Calculated properties

[DFT (PBEsol)] Ca2PdAu in Fm-3m, cubic, (110)-plane biaxial strain: -1%: lowest optical phonon at the zone centre (negative if imaginary) = 55.22 cm⁻¹
[hybrid DFT (HSE06)] Li3IrH4 in Cmcm, orthorhombic: computed band gap = 0.65 eV
[hybrid DFT (HSE06)] uranium tetraboride in P4/mbm, tetragonal: spin moment of U = 1.95 μB
[DFT (r2SCAN)] Pu2H3Cl in P-3m1: sizes of spin moments (with spin-orbit coupling, Pu) = 4.49 μB
[TPSS] ordered Ba0.75Ca0.25O in Cmmm, orthorhombic: computed band gap = 1.91 eV
[DFT (r2SCAN)] TiIr3B4 in P6_3/m, hexagonal: field gradient Vzz (Ti) = 0.37 ×10²¹ V/m², field gradient's asymmetry (Ti) = 0.00, quadrupole coupling size (Ti) = 2.19 MHz, highest NQR line (Ti) = 0.469 MHz
[r2SCAN + SOC] CsScH2As2O8 in P2_1/c, monoclinic: valence spin splitting = 0.00 meV, valence spin splitting coefficient α = 0.00 eV Å, conduction spin splitting = 0.00 meV, conduction spin splitting coefficient α = 0.00 eV Å
[DFT (r2SCAN)] CdSiGeO5 in C2/c, monoclinic: energy of formation = -2.07 eV/atom
[DFT (PBEsol)] LiRhSe2 in P-3m1, trigonal: bulk modulus = 61 GPa
[DFT (r2SCAN)] La2NiIr3Sn4 in P-4m2, tetragonal: field gradient Vzz (La) = 7.01 ×10²¹ V/m², field gradient's asymmetry (La) = 0.39, quadrupole coupling size (La) = 34.9 MHz, highest NQR line (La) = 7.37 MHz, field gradient Vzz (Ni) = -5.21 ×10²¹ V/m², field gradient's asymmetry (Ni) = 0.00
[DFT (r2SCAN)] Sc3AgN in I4/mcm: wavelength (dip in reflectance) = 700 nm, reflectance (dip in reflectance) = 37 %
[r2SCAN's bands fitted to HSE06's (with spin-orbit coupling)] ordered Sn0.25Ge0.5Si0.25 in I-42d, tetragonal: band gap of the bands used, in HSE06 with spin-orbit coupling = 0.92 eV
[r2SCAN+rVV10] C10H12Cl2N2Si in C2/c: electron density of states mass = 16 m_e, effective density of conduction states at 300 K = 1.6e+21 per cm³, distance to the next conduction band = 0.00 eV, hole mass = 22 m_e, hole density of states mass = 19 m_e, effective density of valence states at 300 K = 2e+21 per cm³
[DFT (PBEsol)] Ca2Pd2Zn in Immm, orthorhombic: bulk modulus = 71 GPa
[r2SCAN+rVV10 with HSE06 band edges] C17H17ClN2O3 in P-1, triclinic: p type limit above valence band = 0.93 eV
[DFT (r2SCAN)] TiNi5Si in P4/mmm, tetragonal: plasma frequency = 2.72 eV, rms Fermi velocity = 4.28 ×10⁵ m/s, resistivity times mean free path = 33.1 ×10⁻¹⁶ Ω m², lowest plasma frequency = 2.62 eV, highest plasma frequency = 2.77 eV, resistivity times mean free path along best axis = 31.7 ×10⁻¹⁶ Ω m²